[BEEF-vdW] Ba3Mn2FeO9 in P3m1, -0.75% biaxial strain in the (0001) plane: density of states within about 0.4 eV of the Fermi level = 0.439 states/eV per atom, spin polarisation near the Fermi level = 30.16 %, largest spin moment on one atom = 3.176 μB
[r²SCAN+SOC] SrCuScS3 in Cmcm (remark: The undoped crystal's own electrons and holes change the coefficient by 10 μV/K or more up to 10¹⁸ per cm³ at 900 K, and the second set's often at heavier doping and lower temperature too. Those values hang on the gap, and on giving electrons and holes the same relaxation time. r2SCAN usually makes a gap too narrow): undoped conductivity over relaxation time (a, 600 K) = 0.00012 ×10¹⁸ per Ω m s, undoped conductivity over relaxation time (a, 900 K) = 0.0094 ×10¹⁸ per Ω m s, undoped conductivity over relaxation time (b, 600 K) = 3.3e-05 ×10¹⁸ per Ω m s, undoped conductivity over relaxation time (b, 900 K) = 0.0025 ×10¹⁸ per Ω m s, undoped conductivity over relaxation time (c, 600 K) = 4.5e-05 ×10¹⁸ per Ω m s, undoped conductivity over relaxation time (c, 900 K) = 0.0038 ×10¹⁸ per Ω m s
[HSE06+SOC] trigonal La₃Ga₂AlO₉ (lanthanum gallium aluminum oxide) in P3̄m1, trigonal, holes: highest power factor over relaxation time (300 K) = 42 ×10¹⁰ W/(m K² s), highest power factor over relaxation time (600 K) = 80 ×10¹⁰ W/(m K² s), highest power factor over relaxation time (900 K) = 100 ×10¹⁰ W/(m K² s)
[DFT-r2SCAN] Y4PdC2 in Cmcm: resistivity times mean free path along worst axis = 50.4 ×10⁻¹⁶ Ω m², spin polarisation of current = 7 %
[r²SCAN+rVV10 shifted to the HSE06 gap] orthorhombic Cs₂CuMoS₄ (cesium copper molybdenum sulfide) in Fddd, orthorhombic: refractive index at 589 nm (along a) = 2.88, refractive index at 589 nm (along b) = 2.09, refractive index at 589 nm (along c) = 1.86
[r²SCAN+U] FeCr2IrO8 in Cmmm: absorption of a small sphere in water (400 to 700 nm) = 16 μm²/μm³, absorption of a small sphere in water (700 to 1350 nm) = 15 μm²/μm³
[r²SCAN+rVV10 and r²SCAN] orthorhombic K₂AgSb (potassium silver antimonide) in Cmcm, orthorhombic: electron Frohlich coupling = 1.19, electron polaron binding = 18 meV, electron polaron mass = 0.50 m_e, hole Frohlich coupling = 2.11, hole polaron binding = 33 meV, hole polaron mass = 2.3 m_e
[r²SCAN shifted to the HSE06 gap] trigonal ZrSn₂O₆ (zirconium tin oxide) in P3̄1m, trigonal: refractive index at long wavelengths = 1.99, electronic permittivity = 3.95, refractive index at 589 nm = 2.03, birefringence at long wavelengths = 0.049, birefringence at 589 nm = 0.047, Abbe number = 38
[DFT-HSE06] monoclinic ordered Hf₀.₅Ti₀.₅O₂ in P2/c, monoclinic, Al dopant on a Hf site (Al_Hf) (remark: further charges may be stable): transition level above valence band (0/-1) = 0.85 eV, transition level below conduction band (0/-1) = 3.98 eV
[DFT-r2SCAN] monoclinic Ca₂La₃Ni₂ intermetallic in C2/m, monoclinic: permittivity at 633 nm (ε1) = -5.6, permittivity at 633 nm (ε2) = 15
[DFT-HSE06] monoclinic antimony pentasulfide (Sb₂S₅) in P2₁, monoclinic: calculated least direct gap = 2.07 eV
[HSE03] orthorhombic Ta₂CN(110) slab in Cmc2₁, orthorhombic, 8.2 Å thin film: density of states within about 0.2 eV of the Fermi level = 0.257 states/eV per atom
[DFT-r2SCAN] triclinic Mn₃S₄ (manganese sulfide) in P1̄, triclinic: elastic constant (C11) = 93.1 GPa, elastic constant (C12) = 42.6 GPa, elastic constant (C13) = 31.6 GPa, elastic constant (C22) = 130 GPa, elastic constant (C23) = 37.9 GPa, elastic constant (C33) = 91.1 GPa
[DFT (LDA)] CdPb4S5 in I4/mmm: mean electron mass = 0.23 m_e
[DFT-PBEsol] trigonal AgCuAu₃Sn₃ intermetallic in P3m1, trigonal, under biaxial strain of +1.5% in the (101̄0) plane (remark: doubtful): energy relative to the unstrained cell = 1.755 meV/atom
[DFT-PBEsol] trigonal V₃TiC₂As₂ in P3m1, trigonal: net moment = 0.00 μB/atom
[DFT-r2SCAN] orthorhombic Mn₃Fe₁₃ intermetallic in Amm2, orthorhombic: density = 7.65 g/cm³, energy above competing phases = 76 meV/atom, cohesive energy = 4.32 eV/atom, states at Fermi level = 0.73 per eV per atom
[DFT-r2SCAN] tetragonal Pd₉Sb₂Te in P4/mmm, tetragonal: electrons per atom (filled shells, Te 5s) = 1.8, band centre from the Fermi level (filled shells, Te 5s) = -12.20 eV, electrons per atom (filled shells, Te 5p) = 4.0, band centre from the Fermi level (filled shells, Te 5p) = -4.73 eV
[DFT-r2SCAN] triclinic CaAgF₆ (calcium silver fluoride) in P1̄, triclinic: hole mass (along [01−1]) = 0.60 m_e, hole mass (at 13° from [1−1−1]) = 14 m_e, hole mass (at 21° from [110]) = 33 m_e
[DFT-r2SCAN] CaPdCuP2 in I-4m2 (remark: metallic, and in good metals electrons carry most of the heat): electronic thermal conductivity by Wiedemann Franz at 300 K = 44 W/(m K), bulk over shear modulus = 2.06, longitudinal sound speed = 5.71 km/s, transverse sound speed = 3.10 km/s, mean sound speed = 3.46 km/s, Debye temperature = 409 K, minimum lattice thermal conductivity = 1.0 W/(m K)
[r²SCAN+rVV10] tetragonal Cd₂Sr₃Sb₂F₄ in I4/mmm, tetragonal: net moment = 0.00 μB/atom
[r²SCAN+SOC] Zr4FePt in P4/mcc: orbital moments (spins along a, Zr) = -0.002 μB, orbital moments (spins along a, Fe) = 0.040 μB
[DFT-r2SCAN] cubic NaRb₂AsF₆ in Fm3̄m, cubic (remark: without LO-TO splitting): top optical phonon = 486 cm-1
[r²SCAN+SOC] tetragonal Ba₂PtH₄ (barium platinum hydride) in I4/mmm, tetragonal: volume = 17.4 Å³/atom